orthorhombic BaCoLaO4 (No. 19) | r2SCAN+U | mean spins with what they induce (Co): 4 μB